Simulation summary

At the r²SCAN level, MoSn2 in I4/mcm shows an E_hull of 68 meV atom⁻¹, an E_coh per atom of 3.98 eV per atom, a N(EF) of 0.40 per eV per atom, a Sommerfeld parameter γ from the bare DOS at EF of 2.85 mJ/(mol K²), a density of 8.88 g/cm3 and an E_form (SOC) of 0.070 eV per atom.
According to r²SCAN, Cr2Rh5Ir in Pbam has an E_hull of 1 meV atom⁻¹, an E_coh per atom of 5.33 eV per atom, a N(EF) of 0.94 per eV per atom, a Sommerfeld parameter γ from the bare DOS at EF of 17.76 mJ/(mol K²), a density of 12.35 g/cm3 and an E_form (SOC) of -0.171 eV per atom.
At the r2SCAN+rVV10 level, InTa3Se6 in P63/mcm shows an E_hull of 4 meV atom⁻¹, an E_coh per atom of 5.25 eV per atom, a N(EF) of 0.49 per eV per atom, a Sommerfeld parameter γ from the bare DOS at EF of 11.6 mJ/(mol K²), a density of 7.56 g/cm3 and an E_form (SOC) of -0.855 eV per atom.
At the r²SCAN level, MgFe22B6 in Fm-3m shows an E_hull of 50 meV atom⁻¹, an E_coh per atom of 4.98 eV per atom, a N(EF) of 0.61 per eV per atom, a Sommerfeld parameter γ from the bare DOS at EF of 41.5 mJ/(mol K²) and a density of 7.11 g/cm3.